At the GGA-PBEsol level, ZrTi2N3 (space group I4/mmm) (-2.25% uniaxial strain along [110]) shows a density of electronic states g(E) within roughly 0.2 eV on either side of the Fermi level of 0.378 states/eV per atom and an axial stress under uniaxial loading (tensile positive) of -13.79 GPa.
According to HSE06, an Al3Ti2Zn(100) slab (space group Cmmm) (thickness t = 3.8 Å) has a density of electronic states g(E) within roughly 0.2 eV on either side of the Fermi level of 0.632 states/eV per atom.
At the LDA level, Sn2PbSi (space group R3m) shows a density of electronic states g(E) within roughly 0.2 eV on either side of the Fermi level of 0.115 states/eV per atom.
At the revTPSS level, CoNiTa4 (space group I422) (+1% [001] uniaxial strain) shows a density of electronic states g(E) within roughly 0.2 eV on either side of the Fermi level of 0.950 states/eV per atom.
According to r2SCAN+rVV10, IrRh (space group P4/mmm) has a density of electronic states g(E) within roughly 0.2 eV on either side of the Fermi level of 1.045 states/eV per atom, a ⟨v_F⟩ of 6.240 10⁵ m/s, a free-carrier plasma energy averaged over all directions of 10.03 eV, a bare in-plane plasma frequency ω_p,ab of 10.11 eV, a Drude plasma energy ħω_p along the c axis of 9.888 eV and a ⟨ρλ⟩ (orientational average) of 3.674 10⁻¹⁶ Ω m².
At the r²SCAN level, a film, in (10-11) orientation, of Nb6Ni7 (approximately 8 Å thick, with Ti on the outermost Nb sites) shows a density of electronic states g(E) within roughly 0.2 eV on either side of the Fermi level of 1.159 states/eV per atom.
According to r²SCAN, a Co4Cu3(11-20) slab (space group R-3m) (thickness t = 4.9 Å) has a density of electronic states g(E) within roughly 0.2 eV on either side of the Fermi level of 0.587 states/eV per atom, a degree of spin polarisation around E_F of -55.95 % and a highest spin magnetic moment among all atomic sites of 2.098 Bohr magnetons.
At the r2SCAN+D3(BJ) level, Se2Te2TiZr (space group C2/m) shows a density of electronic states g(E) within roughly 0.2 eV on either side of the Fermi level of 0.232 states/eV per atom, a Hill shear modulus of 21.83 GPa, a polycrystalline Young's modulus (Hill) of 52.75 GPa and a Poisson's ratio (Voigt–Reuss–Hill average) of 0.208.
According to WC, CoSbTe (space group Pmn21) has a density of electronic states g(E) within roughly 0.2 eV on either side of the Fermi level of 0.353 states/eV per atom.
According to HSE06, Zr2Ge (space group I4/mcm) has a density of electronic states g(E) within roughly 0.2 eV on either side of the Fermi level of 0.403 states/eV per atom, a Hill shear modulus of 97.44 GPa, a polycrystalline Young's modulus (Hill) of 233.9 GPa, an elastic tensor component C11 of 249.2 GPa, an elastic tensor component C12 of 70.66 GPa and an elastic tensor component C13 of 68.65 GPa.
According to HSE03, USn (space group Pm-3m) has a density of electronic states g(E) within roughly 0.2 eV on either side of the Fermi level of 0.886 states/eV per atom, a degree of spin polarisation around E_F of 50.04 % and a highest spin magnetic moment among all atomic sites of 2.798 Bohr magnetons.
At the LDA level, an IrSi3Y(100) slab (space group I4mm) (thickness t = 8.3 Å) shows a density of electronic states g(E) within roughly 0.2 eV on either side of the Fermi level of 0.413 states/eV per atom.